Within SCAN+rVV10, tetragonal IrCs2Cl4IBr (I4mm) (remark: doubtful: it includes the strain energy of another functional's geometry) is found to have a mixing energy relative to Cs<sub>2</sub>IrCl<sub>4</sub>Br<sub>2</sub> and Cs<sub>2</sub>IrCl<sub>4</sub>I<sub>2</sub> in the I4/mmm structure of 2.206 meV/atom.